Calculated properties

Calculations on Ta₅Sb₄ [#87] with PET-OMat-S (machine-learned potential) yield a conventional cell volume (18 atoms) of 383.0 Å³.
Calculations on ZrTiTa₄Mo₆ [#12] with EAM (force field) yield a conventional cell volume (24 atoms) of 405.9 Å³.
With LAK, we obtain for LiZrPtGa [#216] a conventional cell volume of 257.8 Å³ and a number of atoms in the cell of 16.
Calculations on Sn2Pb2HgSe5 [Cm] with MACE-MPA-0 (machine-learned potential) (remark: doubtful: the cells may differ in a second way, such as a distortion that only some of them made, so their differences needn't come from the stated change) yield a conventional cell volume of 563.9 Å³, a number of atoms in the cell of 20 and a volume per atom of 28.19 Å³.
Calculations on hexagonal rhenium diboride [#194] with r2SCAN yield a conventional cell volume of 54.68 Å³ and a number of formula units Z of 2.
Calculations on Hf₃ZrO₈ [#25] with LDA yield a conventional cell volume of 127.2 Å³, a number of formula units Z of 1 and a volume per atom of 10.60 Å³.
With r2SCAN+rVV10, we obtain for ZrTe₂S₆ [#12] a conventional cell volume (18 atoms) of 440.6 Å³.
With r2SCAN, we obtain for Y₂RhSi₂ [#127] a conventional cell volume (10 atoms) of 191.2 Å³.
Calculations on silicon(IV) selenide (SiSe₂) [#122] with r2SCAN yield a conventional cell volume (12 atoms) of 317.5 Å³.
Calculations on Cs₂LiSrBr₅ [#36] with r2SCAN+rVV10 yield a conventional cell volume (Z = 4) of 1327 Å³.
Calculations on In₂Ga₂N₃As [#156] with HSE06 yield a conventional cell volume of 128.1 Å³ and a number of atoms in the cell of 8.
Calculations on CsCuSe [#63] with r2SCAN yield a conventional cell volume (12 atoms) of 416.9 Å³.
Calculations on CoMnFe₄O₈ [#12] with r2SCAN+U yield a conventional cell volume of 301.3 Å³, a number of atoms in the cell of 28 and a volume per atom of 10.76 Å³.
Calculations on In₄N₂PAs [#82] with CHGNet 0.3.0 (machine-learned potential) yield a conventional cell volume of 343.4 Å³ and a number of atoms in the cell of 16.
Calculations on Pd₄Te₇Se [#146] with MACE-MPA-0 (machine-learned potential) yield a conventional cell volume (hexagonal axes) of 880.9 Å³, a number of formula units Z of 3 and a volume per atom of 24.47 Å³.
Calculations on Sr₂SiO₃(CO₃) [#4] with r2SCAN yield a conventional cell volume of 278.0 Å³, a number of atoms in the cell of 20 and a volume per atom of 13.90 Å³.
With r2SCAN+rVV10, we obtain for SrN2Br2 [C2/m] a conventional cell volume of 322.9 Å³ and a number of atoms in the cell of 10.
Calculations on BeGeSb₂ [#122] with r2SCAN+rVV10 yield a conventional cell volume of 402.4 Å³, a number of atoms in the cell of 16 and a volume per atom of 25.15 Å³.
With r2SCAN+rVV10, we obtain for C₃H₁₂N₁₂O₂ [#2] a conventional cell volume of 498.8 Å³ and a number of atoms in the cell of 58.
With PBE, we obtain for sodium orthotitanate (Na₄TiO₄) [#2] a conventional cell volume of 254.0 Å³ and a number of formula units Z of 2.
Calculations on NaTa₇Nb₂C₉ [#10] with r2SCAN yield a conventional cell volume of 225.2 Å³, a number of atoms in the cell of 19 and a volume per atom of 11.85 Å³.
With r2SCAN, we obtain for Ba₂CuSi₃ [#69] a conventional cell volume (48 atoms) of 1212 Å³ and a volume per atom of 25.26 Å³.
Calculations on HfZrC [#74] with PBEsol yield a conventional cell volume (24 atoms) of 396.0 Å³.
Calculations on Ag2Al [Cmcm] with r2SCAN yield a conventional cell volume (12 atoms) of 197.3 Å³.
With PET-OMAD-S (machine-learned potential), we obtain for CN [P-6m2] a conventional cell volume of 12.40 Å³ and a number of formula units Z of 1.
Calculations on Li₂InPb [#225] with SevenNet-l3i5 (machine-learned potential) yield a conventional cell volume of 339.6 Å³ and a number of formula units Z of 4.
Calculations on IrGe [#62] with revTPSS yield a conventional cell volume (8 atoms) of 122.1 Å³ and a volume per atom of 15.26 Å³.
With r2SCAN, we obtain for ZrMoSi [#59] a conventional cell volume of 102.3 Å³, a number of formula units Z of 2 and a volume per atom of 17.05 Å³.
Calculations on NbPd₂ [#71] with TPSS yield a conventional cell volume (Z = 2) of 93.40 Å³.
With SevenNet-l3i5 (machine-learned potential), we obtain for K₂AgTiF₆ [#225] a conventional cell volume (Z = 4) of 685.2 Å³.
Calculations on gallium antimonate (GaSbO₄) [#14] with MACE-MPA-0 (machine-learned potential) yield a conventional cell volume (12 atoms) of 134.7 Å³.
Calculations on MgZrPtAg [#216] with PET-OMAD-S (machine-learned potential) yield a conventional cell volume of 280.7 Å³ and a number of formula units Z of 4.